| compound | symmetry | system | functional | remark | result |
|---|---|---|---|---|---|
| ordered Sr0.75Ca0.25TiO3 | C2, No. 5 | - | hybrid DFT (HSE06) | - | calculated E_g 3.62 eV |
| Ta3CSb | Cmcm | - | DFT (r2SCAN) | - | R at λ = 450 nm 49 %; R at λ = 550 nm 50 %; R at λ = 633 nm 51 %; R at λ = 650 nm 51 % |
| ZnW6O12 | R-3 | - | r2SCANh | - | net magnetic moment μ 0.00 μB per atom |
| Zr4BiAsP2 | P-6m2, No. 187 | - | DFT (r2SCAN) | - | Zr 4d PDOS at E_F (states/eV/Zr atom) 0.43; Bi 6s PDOS at E_F (states/eV/Bi atom) 0.008; Bi 6p PDOS at E_F (states/eV/Bi atom) 0.047; As 4s PDOS at E_F (states/eV/As atom) 0.003; As 4p PDOS at E_F (states/eV/As atom) 0.035; P 3p PDOS at E_F (states/eV/P atom) 0.024 |
| molybdenum aluminum carbide (Mo3Al2C) | P4132, No. 213 | dilute O-for-C substitution (O_C) | DFT (r2SCAN) | - | solution energy at the solubility limit 3.55 eV; volume change ΔV -0.1 Å³ per solute atom |
| ordered K0.5Li0.5NpSe2 | Cmcm, No. 63 | - | r2SCAN+rVV10 | - | main component V_zz of the EFG tensor at K 0.80 ×10²¹ V/m²; electric field gradient asymmetry η at the potassium nucleus 0.01; K quadrupolar coupling constant C_Q (absolute value) 1.17 MHz; highest zero-field quadrupole resonance frequency of the K nuclei 0.586 MHz; main component V_zz of the EFG tensor at Li -0.053 ×10²¹ V/m²; electric field gradient asymmetry η at the lithium nucleus 0.60 |
| ZrCuSiAs-type LaZnAsO | - | temperature: 300, bands: hse06, carriers: electrons, doping: 19 | AMSET (r2SCAN's bands fitted to HSE06's, without spin-orbit coupling) | - | Seebeck coefficient calculated with AMSET at 300 K and an electron concentration of 10¹⁹ cm⁻³ -146 μV K⁻¹; peak n-type thermoelectric power factor S²σ at 300 K from AMSET 6.4 μW/(cm K²); (S²σ)_max along the best-performing axis (n-type, T = 300 K, AMSET) 8.7 μW/(cm K²); AMSET peak σS² along the most favourable axis divided by σS² along the least favourable axis at equal n-type doping and 300 K 5.3; zT_max (n-type, 300 K, assumed κ_lat) 0.15 |
| rubidium mercury oxide (Rb2HgO2) | I4/mmm, No. 139 | -3% biaxial strain parallel to (110) | DFT (PBEsol) | - | softest optical mode frequency at q = 0 (negative if unstable) 46.92 cm-1; average lattice thermal conductivity at 300 K 2.415 W m-1 K-1; κ_L perpendicular to c at 300 K 1.999 W m-1 K-1; phonon thermal conductivity along the c-axis at 300 K 3.247 W m-1 K-1; average κ_L at 300 K (isotopically pure) 2.423 W m-1 K-1 |
| V5W2Mo4 intermetallic | C2/m, No. 12 | - | DFT (r2SCAN) | - | vanadium 3d occupation number per atom 3.9; occupied V 3d band centre relative to E_F -1.47 eV; tungsten 5d occupation number per atom 5.0; occupied W 5d band centre relative to E_F -2.62 eV; molybdenum 4d occupation number per atom 5.3; occupied Mo 4d band centre relative to E_F -2.42 eV |
| cubic Laves phase HoAl2 | - | - | DFT (r2SCAN) | - | energy below which phonons contribute half of the electrical resistivity at 77 K 14 meV |
| potassium gold fluoride (KAuF6) | R-3m, No. 166 | (10-10) face, F termination above 2 F and KAu | DFT (r2SCAN) | - | shift of the outer F atoms toward the vacuum, relative to the slab midplane 0.01 angstrom |
| bixbyite In2O3 | Ia-3 | C on O's site next to W on In's site | hybrid DFT (HSE06) | a level of C_O–W_In may be missing | association energy (energy cost of separating the pair) for Fermi energy at the conduction band edge 2.67 eV; association energy (energy cost of separating the pair) for neutral pair from neutral constituents 2.67 eV |
| Fe4CoIr7 intermetallic | Cmmm, No. 65 | - | DFT (r2SCAN) | not the ground state | bulk modulus K 258 GPa |
| barium silver titanium fluoride (BaAg2TiF8) | P2/m, No. 10 | - | r2SCAN shifted to the HSE06 gap | - | photon energy at which the direct absorption coefficient reaches 1 μm⁻¹ 3.83 eV; calculated onset energy in excess of the band gap E_g 0.09 eV; photon energy at which the direct absorption coefficient reaches 10 μm⁻¹ 3.94 eV; optical absorption coefficient for vertical transitions at a wavelength of 589 nm 0.00 per μm; theoretical maximum power conversion efficiency of a 0.5 μm thick solar cell from direct absorption 0.2 % |
| SrNiSi2O6 | C2/c | - | r2SCAN+U | - | bulk modulus K 128 GPa |
| Pr5B2C5 | P4/ncc, No. 130 | - | DFT (r2SCAN) | - | imaginary dielectric function ε_2 (interband only) at 0.5 eV 13; imaginary dielectric function ε_2 (interband only) at 0.75 eV 15; imaginary dielectric function ε_2 (interband only) at 1 eV 13; imaginary dielectric function ε_2 (interband only) at 1.25 eV 12; imaginary dielectric function ε_2 (interband only) at 1.5 eV 10; imaginary dielectric function ε_2 (interband only) at 2 eV 8.8 |